Computed values

Compound  Space group  Method  Result
beta-MgMoO4  C2/m, #12  r²SCAN  one-dimensional √⟨u²⟩ for O at 0 K 6.5 pm; one-dimensional √⟨u²⟩ for O at room temperature 12.0 pm; one-dimensional √⟨u²⟩ for Mg at 0 K 5.1 pm; one-dimensional √⟨u²⟩ for Mg at room temperature 8.2 pm; one-dimensional √⟨u²⟩ for Mo at 0 K 3.5 pm; one-dimensional √⟨u²⟩ for Mo at room temperature 7.6 pm
Ga8As7P  F-43m  r²SCAN  one-dimensional √⟨u²⟩ for P at 0 K 4.7 pm; one-dimensional √⟨u²⟩ for P at room temperature 8.1 pm; one-dimensional √⟨u²⟩ for Ga at 0 K 4.3 pm; one-dimensional √⟨u²⟩ for Ga at room temperature 9.0 pm; one-dimensional √⟨u²⟩ for As at 0 K 4.0 pm; one-dimensional √⟨u²⟩ for As at room temperature 8.3 pm